Calculated properties

formula & symmetry & method & mean atomic volume [Å^3/atom] \\
\hline
triclinic Cl2F4RuTl2 & P-1 & r²SCAN & 22 \\